Calculated properties

With r2SCAN+U, we obtain for Rb3Y3PuO8 (space group R-3m) a volume of the unit cell (hexagonal axes, 45 atoms) of 829.4 Å³.
With PET-OMat-S (machine-learned potential), we obtain for zinc-blende GaSb a volume of the unit cell of 240.1 Å³ and a number of atoms in the cell of 8.
Calculations on antifluorite Li2Se (space group Fm-3m) with r²SCAN yield a unit cell volume (Z = 4) of 214.4 Å³.
With GGA-PBEsol, we obtain for Al4NPAs2 (space group P-42m) a conventional cell volume of 146.8 Å³, a number of formula units Z of 1 and a volume per atom of 18.35 Å³.
Calculations on orthorhombic Ca7ZrN6 (space group Ibam) with r²SCAN yield a cell volume (56 atoms) of 966.0 Å³ and a volume per atom of 17.25 Å³.
Calculations on BaSrMg2Zn2N4 (space group Amm2) with PET-MAD-S 1.6 (machine-learned potential) yield a cell volume V (20 atoms) of 348.1 Å³.
With r²SCAN, we obtain for tetragonal SrPt2Ge2 (space group I4/mmm) a cell volume V of 200.8 Å³ and a number of atoms in the cell of 10.
Calculations on cubic TiRu4Pt (space group F-43m) with r²SCAN yield a unit cell volume (24 atoms) of 357.7 Å³ and a volume per atom of 14.90 Å³.
With GGA-PBEsol, we obtain for AgH2OCl (space group Pmma) a unit-cell volume of 132.4 Å³ and a number of formula units Z of 2.
Calculations on zinc-blende AlP with LDA yield a cell volume V (Z = 4) of 161.2 Å³ and a volume per atom of 20.15 Å³.
With MACE-MPA-0 (machine-learned potential), we obtain for orthorhombic Rb2Pd3Te4 (space group Fddd) a unit cell volume of 2302 Å³ and a number of formula units Z of 8.
Calculations on tetragonal BaLaFeHfO6 (space group I-4) with MACE-MPA-0 (machine-learned potential) (remark: not the ground state) yield a unit-cell volume of 272.8 Å³ and a number of atoms in the cell of 20.
Calculations on monoclinic CsHoF4 (space group C2/m) with r²SCAN yield a cell volume V (Z = 4) of 481.4 Å³.
Calculations on orthorhombic Re2Ru3Ir7 (space group Amm2) with r²SCAN yield a unit cell volume (Z = 2) of 337.2 Å³.
Calculations on monoclinic Ba2P7Cl (space group P2_1/m) with r2SCAN+rVV10 yield a conventional cell volume (Z = 2) of 504.6 Å³.
With GGA-PBE, we obtain for monoclinic WHfO4 (space group P2/c) a unit cell volume of 143.2 Å³ and a number of formula units Z of 2.
Calculations on orthorhombic Cu2Be2O5 (space group P222_1) with r²SCAN yield a unit cell volume (Z = 8) of 665.3 Å³.
Calculations on trigonal RhCo5Ni4 (space group P3m1) with r²SCAN yield a cell volume of 110.9 Å³ and a number of atoms in the cell of 10.
Calculations on tetragonal Ba2Sr2P2O (space group I4/mmm) with SevenNet-l3i5 (machine-learned potential) yield a cell volume of 403.0 Å³, a number of formula units Z of 2 and a volume per atom of 28.79 Å³.
With SevenNet-l3i5+D3(BJ) (machine-learned potential), we obtain for triclinic C26H17F2NO4 (space group P-1) a volume of the unit cell of 962.0 Å³ and a number of atoms in the cell of 100.
With r2SCAN+rVV10, we obtain for monoclinic C5H6O6U (space group P2_1/c) a unit cell volume (72 atoms) of 751.7 Å³ and a volume per atom of 10.44 Å³.
Calculations on beta-PbO2 with SOGGA yield a conventional cell volume (Z = 2) of 84.67 Å³.
Calculations on monoclinic BaLuF5 (space group C2/c) with r²SCAN yield a unit cell volume (28 atoms) of 579.0 Å³ and a volume per atom of 20.68 Å³.
With r2SCAN+rVV10, we obtain for Nb3CAs2 (space group P63/mmc) a unit cell volume of 183.7 Å³ and a number of formula units Z of 2.
With r²SCAN, we obtain for orthorhombic CsK2TaS4 (space group Cmc2_1) a unit cell volume of 1033 Å³, a number of atoms in the cell of 32 and a volume per atom of 32.28 Å³.
Calculations on SnPt3Te8 (space group P2/m) with r²SCAN yield a conventional cell volume (12 atoms) of 335.0 Å³.
With BEEF-vdW, we obtain for orthorhombic FrPtH (space group Cmcm) a cell volume of 350.7 Å³ and a number of formula units Z of 4.
With PBE+D3, we obtain for Ba3SSe2 (space group P-6m2) a cell volume V (12 atoms) of 416.4 Å³ and a volume per atom of 34.70 Å³.
Calculations on orthorhombic GdInO3 with SevenNet-0+D3(BJ) (machine-learned potential) yield a unit-cell volume of 267.5 Å³ and a number of formula units Z of 4.
Calculations on rhombohedral ThHf2Fe9 (space group R3m) with r²SCAN yield a conventional cell volume (hexagonal axes) of 531.7 Å³, a number of formula units Z of 3 and a volume per atom of 14.77 Å³.
With GGA-PBEsol, we obtain for tetragonal WSiC2 (space group P-4m2) a unit-cell volume of 92.93 Å³ and a number of formula units Z of 2.
Calculations on orthorhombic KAuTe (space group Cmcm) with r2SCAN+rVV10 yield a cell volume V (12 atoms) of 429.1 Å³.